Simulation summary

compound	space group	system	theory	result	lab value
rubidium silver vanadium sulfide (Rb2AgVS4)	Fddd, No. 70	-	r2SCAN + spin-orbit coupling	undoped Seebeck coefficient (900 K) 703 μV/K	-
anhydrous chrome alum	P-3, No. 147	neutral Cr monovacancy (V_{Cr}), Cr-rich	r2SCAN+U	formation energy 10.6 eV	-
Hf5ZrMnCd5	Imm2	-	HSE06	calculated band gap 0.0 eV	-
HfCo4Ga	F-43m	-	r²SCAN	plasma frequency 3.47 eV; rms Fermi velocity 1.97 ×10⁵ m/s; resistivity times mean free path 8.62 ×10⁻¹⁶ Ω m²; spin polarisation of current -5 %	-
altaite (lead monotelluride)	-	-	HSE06 + spin-orbit coupling	electron effective mass 0.05 m_e	electron mass = 0.22 m_e (cubic, 298 K)
PtSnSe	Pbca	(001) surface	r2SCAN+rVV10	surface ionization energy 5.3 eV	-
Zr-Ir-Pd compound ZrIr2Pd	P4/mmm, No. 123	-	r²SCAN	elastic Debye temperature 391.1 K	-
Ba-Mg-Zn compound BaMg3Zn	P21/m, No. 11	-	r²SCAN	nearest neighbours (Mg–Zn) 2.70 Å; nearest neighbours (Ba–Zn) 3.27 Å	-